formula; space group; method; Ce–N nearest-neighbor distance [Å]; Ac–N nearest-neighbor distance [Å]; Ba–N nearest-neighbor distance [Å]
barium cerium actinium nitride (BaCeAcN3); P2_1/m; r²SCAN; 2.29; 2.61; 2.92